Compound  Space group  Case  Theory  Remark  Result
RbDyS2 (rubidium dysprosium sulfide)  R-3m  -  r²SCAN+rVV10  -  rms displacement along one axis at 0 K (Rb) 0.050 Å; rms displacement along one axis at 0 K (Dy) 0.034 Å; rms displacement along one axis at 0 K (S) 0.051 Å
SrCa4O5 (strontium calcium oxide)  C2/m  -  r²SCAN  -  energy above hull 20 meV/atom; cohesive energy 5.58 eV/atom; density 3.77 g/cm³
wurtzite ZnTe  P63mc  -  r²SCAN+rVV10  -  vibrational free energy (50 K) 23 meV/atom; vibrational free energy (100 K) 17 meV/atom; vibrational free energy (200 K) -9 meV/atom; vibrational free energy (298 K) -46 meV/atom; vibrational free energy (600 K) -203 meV/atom; vibrational free energy (1000 K) -470 meV/atom
Sr3Ag2Sc2O5S2  I4/mmm  electrons  HSE06 + spin-orbit coupling  -  highest power factor over relaxation time (300 K) 2.8 ×10¹⁰ W/(m K² s); highest power factor over relaxation time (600 K) 6.7 ×10¹⁰ W/(m K² s); highest power factor over relaxation time (900 K) 9.9 ×10¹⁰ W/(m K² s)
Mg2SnZnO4  P2/m  at 4 GPa  GGA-PBEsol  doubtful  hole mass (harmonic mean over directions) 1.048 m_e
CsPbAlCl6 (cesium lead aluminum chloride)  P312  -  HSE06+BSE  -  binding energy of the lowest direct exciton 1.171 eV; energy of the lowest bright exciton 3.995 eV; refractive index at 589 nm with excitons 1.885
ErRh3Si2 (erbium rhodium silicide)  Imma  -  r²SCAN  -  colour CIELAB (L*) 78; colour CIELAB (a*) -3; colour CIELAB (b*) 9; colour CIELAB (C*) 9
HgP2 (mercury phosphide)  Pna2_1  absolute temperature 300 K  r²SCAN  -  cubic forces at classical thermal displacements percent of harmonic 18; four phonon percent of heat carrying phonons scattering 17; tunnelling percent of conductivity 3
MgB2C2  Cmce  Li_Mg defect, Wyckoff site 8f, x = 0, y = 0.22, z = 0.49  r²SCAN with HSE06 band edges  -  transition level above valence band (0/-1) 0.06 eV; transition level below conduction band (0/-1) 1.83 eV
AgSH  Aem2  -  r²SCAN+rVV10  -  hole density of states mass 0.60 m_e; effective density of valence states at 300 K 1.2e+19 per cm³; distance to the next valence band 2.07 eV
cubic RbBH4  F-43m  -  vdW-DF-cx  -  isotropic shear modulus 8.05 GPa; isotropic Young's modulus 20.0 GPa; isotropic Poisson's ratio 0.241; elastic constant C11 32.9 GPa; elastic constant C12 2.9 GPa; elastic constant C13 2.9 GPa
intermetallic Ti5Co4Al  P4/mmm  -  GGA-PBEsol  -  lattice constant a 2.874 Å; lattice constant c 16.13 Å; density 6.260 g/cm³; mean distance to the nearest neighbour 2.558 Å; shortest distance from Al to its first shell of neighbours 2.851 Å; longest distance from Al to its first shell of neighbours 2.874 Å
Ca2Rh5ZnAs2 (calcium rhodium zinc arsenide)  P4/mbm  -  r²SCAN  -  unscreened plasma energy of free electrons 2.84 eV; least unscreened plasma energy over polarisations 1.70 eV; lowest plasmon 11.67 eV; plasmonic quality −ε1/ε2 at 633 nm 0.14; sunlight absorbed by an opaque piece 44 %; daylight through a 10 nm film 28 %
AgIn2SbTe2  Cmc2_1  conduction-band electrons  HSE06 + spin-orbit coupling  -  Seebeck coefficient at 900 K (doping 1e+18 per cm³) -183 μV/K; Seebeck coefficient at 900 K (doping 1e+19 per cm³) -170 μV/K; Seebeck coefficient at 900 K (doping 1e+20 per cm³) -138 μV/K
MgCrV3S8 (magnesium chromium vanadium sulfide)  R3m  -  r²SCAN  -  states at the Fermi level per eV per atom of its element (Cr 3d) 0.45; states at the Fermi level per eV per atom of its element (V 3d) 1.40; states at the Fermi level per eV per atom of its element (S 3p) 0.14
RbOsO4 (rubidium osmium oxide)  I4_1/a  Mössbauer hyperfine parameters of 189Os  r²SCAN  -  isomer shift against a source of ¹⁸⁹Ir (Os) -2.67 mm/s